{"formula": "ordered Mg0.5Hg0.25Zn0.25Se", "sg": "I-42m, tetragonal", "xc": "r2SCAN+rVV10", "remark": "no self-trapped carrier was found", "hole self-trapping energy [eV]": 0.00}